{"compound": "ordered GaP0.4As0.6", "space_group": "C2", "method": "r²SCAN", "hole effective mass (harmonic mean over directions) [m_0]": 0.168}
{"compound": "Ba2In2O5", "space_group": "C2/m", "method": "SCAN", "remark": "doubtful", "hole effective mass (harmonic mean over directions) [m_0]": 1.528}